Calculated properties

Calculations on kesterite-type SnHgCu$_2$Se$_4$ with LDA yield a conventional cell volume (16 atoms) of 376.4 Å³.
With PBE, we obtain for cubic PbCsCl$_3$ [Pm$\bar{3}$m] a conventional cell volume of 188.0 Å³ and a number of atoms in the cell of 5.
Calculations on Li3MoO4 [P-1] with r²SCAN yield a cell volume V (16 atoms) of 143.5 Å³.
Calculations on In$_2$SiTe$_5$ [P2$_1$] with r²SCAN+rVV10 yield a cell volume V (16 atoms) of 549.9 Å³.
With r²SCAN, we obtain for InB$_2$N$_2$P [P3m1] a unit cell volume (Z = 1) of 66.72 Å³.
Calculations on Pb$_2$NaRbAs$_2$ [Cm] with r²SCAN yield a unit-cell volume of 384.4 Å³, a number of formula units Z of 2 and a volume per atom of 32.03 Å³.
Calculations on Pt$_3$MgO$_8$ [R$\bar{3}$m] with r²SCAN+D3(BJ)-ATM yield a cell volume (hexagonal axes) of 424.5 Å³ and a number of formula units Z of 3.
With PET-OMAD-S (machine-learned potential), we obtain for La$_2$Se$_3$ [C2/m] a volume of the conventional unit cell of 680.5 Å³ and a number of atoms in the cell of 20.
With r²SCAN+rVV10, we obtain for Nb$_2$CuLiSe$_4$ [Pnnm] a volume of the conventional unit cell of 282.1 Å³, a number of formula units Z of 2 and a volume per atom of 17.63 Å³.
Calculations on Mn$_4$Mg$_4$Si$_3$Ge [I4mm] with PET-OMat-S (machine-learned potential) (remark: not the ground state) yield a cell volume V of 376.8 Å³ and a number of formula units Z of 2.
With r²SCAN, we obtain for Mn$_{13}$Ge$_2$ [P$\bar{1}$] a volume of the unit cell of 222.0 Å³ and a number of formula units Z of 1.
Calculations on Ti$_2$LuYO$_6$ [P$\bar{3}$m1] with MACE-MPA-0 (machine-learned potential) yield a unit cell volume of 126.5 Å³ and a number of formula units Z of 1.
With PET-MAD-S 1.6 (machine-learned potential), we obtain for AgZnSn [P63mc] a volume of the conventional unit cell of 136.1 Å³, a number of formula units Z of 2 and a volume per atom of 22.69 Å³.
With r²SCAN+U, we obtain for perovskite MnVO3 [Pnma] a volume of the unit cell of 200.0 Å³, a number of atoms in the cell of 20 and a volume per atom of 10.00 Å³.
With GFN1-xTB (tight binding), we obtain for B$_4$P$_3$N [Cm] a unit cell volume of 166.9 Å³ and a number of formula units Z of 2.
With BEEF-vdW, we obtain for MoNb$_7$W$_4$ [I4/mmm] a unit cell volume (24 atoms) of 412.6 Å³.
Calculations on LaH2At [Pmmn] with r²SCAN yield a unit-cell volume of 159.7 Å³ and a number of atoms in the cell of 8.
Calculations on CaGe$_2$Bi$_2$ [P2$_1$/m] with r²SCAN yield a cell volume V (Z = 16) of 2289 Å³ and a volume per atom of 28.61 Å³.
Calculations on CdSnHg2Te2S2 [P4/mmm] with PBE yield a unit cell volume of 214.0 Å³ and a number of atoms in the cell of 8.
Calculations on ZnSi(OH)6 [P1] with r²SCAN+rVV10 yield a conventional cell volume (14 atoms) of 94.36 Å³ and a volume per atom of 6.740 Å³.
Calculations on ordered GaTe$_{0.5}$Se$_{0.5}$ [P4/mmm] with PBEsol yield a volume of the conventional unit cell of 86.78 Å³ and a number of atoms in the cell of 4.
With PBEsol, we obtain for InRbCs$_2$F$_6$ [Fm$\bar{3}$m] a volume of the unit cell of 837.9 Å³, a number of formula units Z of 4 and a volume per atom of 20.95 Å³.
Calculations on Th$_2$NAsO [P3m1] with PBEsol yield a volume of the conventional unit cell (5 atoms) of 96.82 Å³ and a volume per atom of 19.36 Å³.
Calculations on Al$_6$P$_3$As$_2$Sb [P3m1] with PBE yield a cell volume (12 atoms) of 277.6 Å³.
Calculations on Li4SrN2 [I41/amd] with PET-OMAD-S (machine-learned potential) yield a unit-cell volume of 382.2 Å³ and a number of atoms in the cell of 28.
With HSE06, we obtain for B$_3$AlNAs$_3$ [Amm2] a cell volume V (16 atoms) of 209.6 Å³ and a volume per atom of 13.10 Å³.
With PBEsol, we obtain for MgGa2SnN4 [Pmm2] a cell volume (Z = 1) of 101.2 Å³.
With r²SCAN+rVV10, we obtain for LaC$_9$ [Amm2] a unit cell volume (Z = 8) of 889.6 Å³.
With HSE06, we obtain for WC-type VN [P-6m2] a volume of the conventional unit cell (Z = 1) of 16.55 Å³.
With PBEsol, we obtain for VWNb$_2$O$_8$ [Cmm2] a unit cell volume of 265.5 Å³, a number of atoms in the cell of 24 and a volume per atom of 11.06 Å³.
Calculations on Pt$_4$BaSi$_6$P$_6$ [R$\bar{3}$] with r²SCAN+rVV10 yield a unit cell volume (hexagonal axes) of 1703 Å³ and a number of atoms in the cell of 102.
With AM05, we obtain for Mg2SiGeO6 [R3] a volume of the unit cell (hexagonal axes) of 281.2 Å³ and a number of formula units Z of 3.